{"compound": "Mn4Co8Pb3Sb", "space_group": "Pm-3m, cubic", "method": "r2SCAN meta-GGA", "cell volume (Z = 1) [Å³]": 221.1, "volume per atom [Å³]": 13.82}
{"compound": "Co2GeSi", "space_group": "P21/c", "method": "DFT (PBE)", "unit-cell volume [Å³]": 199.6, "number of atoms in the cell": 16, "volume per atom [Å³]": 12.47}
{"compound": "NaBaAsO4", "space_group": "P3m1", "method": "r2SCAN meta-GGA", "cell volume V [Å³]": 213.1, "number of atoms in the cell": 14}
{"compound": "(C6H10N2)Cl2", "space_group": "P-1, triclinic", "method": "r2SCAN+rVV10", "unit cell volume (20 atoms) [Å³]": 191.2, "volume per atom [Å³]": 9.560}
{"compound": "GaAl4Sb5", "space_group": "Cm, monoclinic", "method": "DFT (PBE)", "volume of the unit cell [Å³]": 604.3, "number of formula units Z": 2}
{"compound": "MgZnW2O8", "space_group": "P2, monoclinic", "method": "DFT (PBE)", "cell volume [Å³]": 136.3, "number of atoms in the cell": 12}
{"compound": "fcc Co", "method": "EAM (force field)", "unit cell volume (4 atoms) [Å³]": 44.69}
{"compound": "Cd5STe4", "space_group": "Imm2, orthorhombic", "method": "Stillinger-Weber (force field)", "unit cell volume [Å³]": 639.0, "number of formula units Z": 2, "volume per atom [Å³]": 31.95}
{"compound": "MgCdZn2Se4", "space_group": "Cm, monoclinic", "method": "DFT (PBEsol)", "unit cell volume [Å³]": 395.8, "number of atoms in the cell": 16}
{"compound": "In4As3Sb", "space_group": "P-4m2, tetragonal", "method": "r2SCAN meta-GGA", "conventional cell volume (8 atoms) [Å³]": 241.2}
{"compound": "Nb5N6", "space_group": "P63/mcm, hexagonal", "method": "PET-MAD-S 1.6 (machine-learned potential)", "unit cell volume [Å³]": 245.1, "number of formula units Z": 2, "volume per atom [Å³]": 11.14}
{"compound": "RuPt8", "space_group": "P-31m, trigonal", "method": "r2SCAN meta-GGA", "conventional cell volume [Å³]": 137.1, "number of formula units Z": 1}
{"compound": "CrCoNi3", "space_group": "Cm, monoclinic", "method": "MEAM (force field)", "cell volume V (10 atoms) [Å³]": 111.0, "volume per atom [Å³]": 11.10}
{"compound": "Tl2ThCl6", "space_group": "P21/c, monoclinic", "method": "r2SCAN+rVV10", "unit cell volume (18 atoms) [Å³]": 564.8}
{"compound": "Sn3Si", "space_group": "P3m1, trigonal", "method": "GFN1-xTB (tight binding)", "unit cell volume [Å³]": 369.5, "number of atoms in the cell": 12, "volume per atom [Å³]": 30.79}
{"compound": "Nb2Co3Cu", "space_group": "R-3m, rhombohedral", "method": "HSE06 hybrid DFT", "unit cell volume (hexagonal axes) [Å³]": 227.1, "number of formula units Z": 3}
{"compound": "K2Li2ZrTe4", "space_group": "C222, orthorhombic", "method": "DFT (PBEsol)", "unit cell volume (Z = 2) [Å³]": 595.5}
{"compound": "TiSnTaTe6", "space_group": "P3m1", "method": "r2SCAN+D3(BJ)", "unit-cell volume [Å³]": 261.7, "number of atoms in the cell": 9, "volume per atom [Å³]": 29.08}
{"compound": "CdZnTe2", "space_group": "P3m1, trigonal", "method": "PET-OMAD-S (machine-learned potential)", "unit-cell volume [Å³]": 248.7, "number of atoms in the cell": 8, "volume per atom [Å³]": 31.09}
{"compound": "PbMgS2", "space_group": "P3m1, trigonal", "method": "DFT (PBEsol)", "unit cell volume (Z = 1) [Å³]": 110.8}
{"compound": "TaNb2Co2Al7", "space_group": "Cm, monoclinic", "method": "r2SCAN meta-GGA", "cell volume (24 atoms) [Å³]": 356.1}
{"compound": "InGa2Al3As6", "space_group": "P3m1, trigonal", "method": "HSE06 hybrid DFT", "unit-cell volume [Å³]": 285.8, "number of atoms in the cell": 12}
{"compound": "Sc3PBi2", "space_group": "P-3m1, trigonal", "method": "r2SCAN meta-GGA", "volume of the conventional unit cell [Å³]": 144.4, "number of formula units Z": 1, "volume per atom [Å³]": 24.07}
{"compound": "LaB2N", "space_group": "Cmmm, orthorhombic", "method": "r2SCAN meta-GGA", "cell volume (Z = 2) [Å³]": 99.12}
{"compound": "BeP2N4", "space_group": "Fd-3m, cubic", "method": "HSE06 hybrid DFT", "conventional cell volume [Å³]": 417.8, "number of formula units Z": 8}
{"compound": "Ti3CoPt2Ge3", "space_group": "R32, rhombohedral", "method": "r2SCAN+rVV10", "unit cell volume (hexagonal axes, 27 atoms) [Å³]": 392.7}
{"compound": "ErCrF6", "space_group": "Fm-3m, cubic", "method": "r2SCAN meta-GGA", "unit cell volume (32 atoms) [Å³]": 529.0}
{"compound": "InAl4N5", "space_group": "Imm2", "method": "N12", "unit cell volume [Å³]": 219.7, "number of formula units Z": 2}
{"compound": "Sr2GaGeP", "space_group": "Cmc21, orthorhombic", "method": "r2SCAN+rVV10", "unit cell volume [Å³]": 541.6, "number of atoms in the cell": 20}
{"compound": "Fe3Co3Ni", "space_group": "I4mm, tetragonal", "method": "r2SCAN meta-GGA", "conventional cell volume [Å³]": 157.3, "number of atoms in the cell": 14}
{"compound": "RbLi2InBr5Cl", "space_group": "P1, triclinic", "method": "WC", "volume of the unit cell (10 atoms) [Å³]": 305.2}
{"compound": "ZrP", "space_group": "R3m, rhombohedral", "method": "r2SCAN meta-GGA", "cell volume V (hexagonal axes, Z = 6) [Å³]": 224.5}